Calculated properties

According to HSE06 hybrid DFT, K2AlO2F (space group No. 164) has a lowest optical phonon frequency at Γ (imaginary shown as negative) of 113.8 cm^-1. According to r2SCAN meta-GGA, SrCaNF (space group No. 160) (remark: signs depend on the cell's orientation) has an electro-optic coefficient r51 of -3.42 pm/V, an electro-optic coefficient r22 of 3.41 pm/V, an electro-optic coefficient r13 of -3.15 pm/V and an electro-optic coefficient r33 of 0.75 pm/V. According to r2SCAN+U, Al3CrO6 (space group No. 7) has an elastic constant C11 of 453 GPa, an elastic constant C12 of 131 GPa, an elastic constant C13 of 154 GPa, an elastic constant C22 of 468 GPa, an elastic constant C23 of 170 GPa and an elastic constant C33 of 421 GPa. At the r2SCAN+SOC level, holes in MgHfF6 (space group Fm-3m) shows a thermoelectric power (TEP) at 600 K with doping of 1e+18 per cubic centimetre of 875 μV K⁻¹, a thermoelectric power (TEP) at 600 K with doping of 1e+19 per cubic centimetre of 677 μV K⁻¹, a thermoelectric power (TEP) at 600 K with doping of 1e+20 per cubic centimetre of 478 μV K⁻¹ and a thermoelectric power (TEP) at 600 K with doping of 1e+21 per cubic centimetre of 279 μV K⁻¹. According to r2SCAN meta-GGA, BaZr3O4F6 (space group No. 225) has a barium phonon band centre of 110 cm^-1, a zirconium phonon band centre of 238 cm^-1, an oxygen phonon band centre of 483 cm^-1 and a fluorine phonon band centre of 287 cm^-1. According to r2SCAN meta-GGA, Gd2HfO5 (space group No. 15) (at 600 K) has a median mean free path Λ of thermal energy carriers of 1.7 nm, a thermal-conductivity-weighted median phonon group velocity of 1.8 km s⁻¹ and a τ_median of heat-conducting phonons of 1.0 ps. According to r2SCAN and r2SCAN+rVV10, Ag2CdSiTe2Se2 (space group No. 5) has a clamped-ion dielectric permittivity ε(∞) of 8.24, an ε0 − ε∞ of 2.77, an index of refraction (n) of 2.87, a linear birefringence of 0.121, a sub-gap reflectivity R of 0.234 and an electronic dipole polarizability of 37.7 Å³ per formula unit. At the DFT (PBEsol) level, Zn3CuS4 (space group No. 215) shows a volume per atom of 18.6 Å3/atom. At the r2SCAN+rVV10 level, MgZnSe2 (space group No. 62) shows an enthalpy of formation of -1.00 eV per atom. At the r2SCAN meta-GGA level, La2Ir3AgGa4 (space group No. 115) shows an EFG tensor eigenvalue Vzz for La of 5.18 ×10²¹ V/m², an asymmetry parameter of the electric field gradient at La of 0.74, an absolute value of eQV_zz/h at the lanthanum nucleus of 25.8 MHz, a highest nuclear quadrupole resonance frequency of lanthanum of 5.21 MHz, an EFG tensor eigenvalue Vzz for Ag of 10.4 ×10²¹ V/m² and an asymmetry parameter of the electric field gradient at Ag of 0.00. According to r2SCAN+rVV10, C14H14N2NiO5S2 (space group P-1) has an elastic constant C24 of 6.8 GPa, an elastic constant C25 of 0.8 GPa, an elastic constant C26 of -2.5 GPa, an elastic constant C34 of -0.3 GPa, an elastic constant C35 of 3.3 GPa and an elastic constant C36 of -1.3 GPa. According to r2SCAN meta-GGA, Na2LiRhCl6 (space group No. 146) has an ab-plane hole mass of 6.3 m0 and an effective hole mass along the crystallographic c axis of 9.0 m0. At the HSE06 hybrid DFT level, Na2AgCuF6 (space group No. 14) shows a calculated band-gap energy of 1.28 eV. According to r2SCAN meta-GGA, ZnSnO2 (space group No. 12) has an elastic constant C44 of 29.6 GPa, an elastic constant C55 of 27.1 GPa, an elastic constant C66 of 4.4 GPa, an elastic constant C15 of 3.8 GPa, an elastic constant C25 of 5.4 GPa and an elastic constant C35 of 26.3 GPa. According to r2SCAN meta-GGA, Ta2MoSiC4 (space group P3m1) has a spectral reflectance at 589 nm of 46.64 %, a n at 589 nm of 2.536, a n at 193 nm of 2.062 and an extinction coefficient at 193 nm of 2.105. According to r2SCAN meta-GGA, La2GaAl2Si (space group No. 187) has a CIELAB lightness L* of 76, a CIELAB red-green coordinate a* of -1, a b* of 1 and a C* of 2. At the r2SCAN meta-GGA level, Ba3Pt8Sn (space group R3m) shows an absorption cross section per particle volume (C_abs/V) for a small sphere immersed in water, 400 to 700 nm of 13 μm²/μm³ and an absorption cross section per particle volume (C_abs/V) for a small sphere immersed in water, 700 to 1350 nm of 5.4 μm²/μm³. At the r2SCAN meta-GGA level, NbAs2 (space group C2/m) (+3% biaxial strain in the (100) plane, other dimensions held) shows a lowest optical phonon frequency at Γ (imaginary shown as negative) of 122.6 cm^-1. According to r2SCAN meta-GGA, YRh2Al10 (space group No. 63) has a n(Y 4d) per atom summed over filled states of 2.3, a centroid of the occupied Y 4d PDOS (EF = 0) of -2.81 eV, a n(Rh 4d) per atom summed over filled states of 8.5, a centroid of the occupied Rh 4d PDOS (EF = 0) of -3.86 eV, a n(Al 3p) per atom summed over filled states of 2.1 and a centroid of the occupied Al 3p PDOS (EF = 0) of -4.47 eV. At the PBEsol+DMFT level, the (001) surface of clinopyroxene LiFeSi2O6 (space group No. 15) (9.9 Å film) (remark: not the ground state) shows a maximum long-time d-shell magnetic moment in the paramagnetic phase of 4.745 Bohr magnetons and a largest instantaneous d-shell magnetic moment of 4.768 Bohr magnetons. According to PET-OMAD-S (machine-learned potential), BaZnBiBr (space group No. 166) (remark: without LO-TO splitting) has a highest phonon wavenumber at q = 0 (without LO–TO splitting) of 133 cm^-1. At the MVS level, Ag3BiSe4 (space group No. 121) shows a density of states N(E) averaged over approximately EF ± 0.2 eV of 0.443 states/eV per atom. According to r2SCAN meta-GGA, Au2ZrGe (space group No. 123) has a DOS(EF) of 0.30 per eV per atom. At the r2SCAN+rVV10 level, SnTe2Se (space group Cmcm) shows a n(Sn 5s) per atom summed over filled states of 1.8, a centroid of the occupied Sn 5s PDOS (EF = 0) of -6.00 eV, a n(Sn 5p) per atom summed over filled states of 1.8, a n(Te 5s) per atom summed over filled states of 1.9, a centroid of the occupied Te 5s PDOS (EF = 0) of -11.39 eV and a n(Te 5p) per atom summed over filled states of 4.0. At the r2SCAN+rVV10 level, amorphous hafnium zirconium oxynitride (Hf0.67Zr0.33O1.607N0.262) (remark: a learned potential made the glass; this method failed its lab check; its conductivities tend to be low) shows a diffuson thermal conductivity (Allen-Feldman) at 300 K of 0.867 W/(m K) and a coefficient of thermal diffusivity at 300 K of 0.344 mm²/s. According to r2SCAN meta-GGA, CaZn2Ti2O7 (space group No. 44) has a largest component of the Pockels tensor of 8.38 pm/V, a maximum electro-optic figure of merit n³r of 81.6 pm/V and a max. EO figure of merit n³r/εr (εr parallel to the field) of 5.04 pm/V. According to r2SCAN meta-GGA, NaY2RuO6 (space group No. 14) has a mean Bader basin volume V_Bader of Na of 7.0 Å³, a mean Bader basin volume V_Bader of Y of 12.5 Å³, a mean Bader basin volume V_Bader of Ru of 9.6 Å³ and a mean Bader basin volume V_Bader of O of 13.3 Å³. At the rVV10 level, an ultrathin sheet of LaAt3 (space group No. 63) (1 layer) shows an enthalpy of formation of -1.39 eV per atom. According to r2SCAN meta-GGA, TaWZr2C4 (space group No. 166) has a crystallographic density Dx of 10.51 g/cm3, a mean nearest-neighbor separation of 2.249 Å, a lattice parameter a of 3.212 Å, a lattice parameter c of 31.60 Å and a mean distance between the tantalum site and the 6 closest atoms of 2.243 Å. According to r2SCAN+rVV10, Sr5Se4S (space group I4/mmm) (at 600 K) has a median mean free path Λ of thermal energy carriers of 17 nm, a thermal-conductivity-weighted median phonon group velocity of 2.2 km s⁻¹ and a τ_median of heat-conducting phonons of 8.2 ps. According to r2SCAN meta-GGA, α-Li3BO3 (at 600 K) has a third- to second-order force ratio F3/F2 in percent at classical thermal displacements of 22, a percentage share of four-phonon interactions in the scattering of heat-conducting phonons of 14 and a 100 × κC/(κP + κC) of 27. According to PET-OMat-S+D3(BJ) (machine-learned potential), MgCdZn3Te5 (space group No. 160) (remark: without LO-TO splitting) has a highest phonon wavenumber at q = 0 (without LO–TO splitting) of 285 cm^-1.